Computed values

Task: estimate the r2SCAN meta-GGA result for AsHf4N4Te in P2/c.
Answer: volume of the unit cell (20 atoms) 314.8 Å³

Q: What does PBE+U give for NaMn2O3 in R-3m?
A: The unit cell volume (hexagonal axes) is 546.8 Å³ and the number of formula units Z is 6.